DFT results

Crystal	Theory	Remark	Result
IrO₂(100) [P4₂/mnm]/Hf₅Te₄(110) [I4/m] stack	r²SCAN+rVV10	-	separation work 2.49 J/m^2; shortest distance across the interface 1.95 Å; contact potential difference Φ(IrO₂) − Φ(Hf₅Te₄) 2.67 eV
Pbam Ca2SnO4(010) on F-43m InP(110)	r²SCAN+rVV10	-	separation work 1.52 J/m^2; shortest distance across the interface 2.18 Å; interface dipole barrier -2.32 eV
P63mc AlN(10-10) on P63/mmc MgMoN2(10-10)	r²SCAN+rVV10	-	separation work 1.36 J/m^2; shortest distance across the interface 2.34 Å; interface dipole barrier -0.129 eV
MoTe₂(0001) [P6₃/mmc]/Sr₃P₂O₈(0001) [R3̄m] stack	r²SCAN+rVV10	-	separation work 0.32 J/m^2; shortest distance across the interface 3.40 Å; interface dipole barrier 0.40 eV
Cmc21 Cs2Se3(010) on Pnma Sb2S3(100)	r²SCAN+rVV10	-	separation work 0.29 J/m^2; shortest distance across the interface 2.87 Å; interface dipole barrier -1.46 eV
Fd-3m ZnGa2O4(111) on P42/mmc PtS(110)	r²SCAN+rVV10	-	separation work 1.78 J/m^2; shortest distance across the interface 2.06 Å; interface dipole barrier -1.48 eV
MoP₂(010) [Cmc2₁]/Rb₂Se(111) [Fm3̄m] stack	r²SCAN+rVV10	this method failed a lab check: work of separation	separation work 0.36 J/m^2
BaSrTi₂O₆(100) [I4mm] [perovskite (110)]/RbLaO₂(101̄4) [R3̄m] stack	r²SCAN+rVV10	-	separation work 0.53 J/m^2; shortest distance across the interface 2.57 Å; interface dipole barrier 1.28 eV
CrB(010) [Cmcm]/TbZn(110) [Pm3̄m] stack	r²SCAN+rVV10	-	separation work 3.96 J/m^2; shortest distance across the interface 2.29 Å; contact potential difference Φ(CrB) − Φ(TbZn) 0.63 eV
Si(100) [Fd3̄m]/Ge(110) [Fd3̄m] stack, coincidence cell 4	r²SCAN+rVV10	-	separation work 2.40 J/m^2; shortest distance across the interface 2.32 Å; interface dipole barrier 0.246 eV
Ca₂V₂O₇(101) [P1̄]/ZnSiN₂(010) [Pna2₁] stack	r²SCAN+rVV10	-	separation work 1.28 J/m^2; shortest distance across the interface 1.68 Å; interface dipole barrier -0.61 eV
Fm-3m NbN(100) on Pnnm OsAs2(101)	r²SCAN+rVV10	this method failed a lab check: work of separation	separation work 2.42 J/m^2
CoB(210) [Pnma]/Mg₂Sn(110) [Fm3̄m] stack	r²SCAN+rVV10	this method failed a lab check: work of separation	separation work 2.24 J/m^2
Hf₅Ge₃(101̄0) [P6₃/mcm]/Cu(110) [Fm3̄m] stack, coincidence cell 3	r²SCAN+rVV10	-	separation work 3.58 J/m^2; shortest distance across the interface 2.51 Å; contact potential difference Φ(Hf₅Ge₃) − Φ(Cu) -0.407 eV
R-3 MgPdF6(0001) on P42/mnm SnO2(100), fit 2	r²SCAN+rVV10	-	separation work 0.386 J/m^2; shortest distance across the interface 1.95 Å; interface dipole barrier 2.92 eV
Sr₃P₂O₈(0001) [R3̄m]/BiOCl(001) [P4/nmm] stack	r²SCAN+rVV10	-	separation work 0.274 J/m^2; shortest distance across the interface 3.17 Å; interface dipole barrier -0.220 eV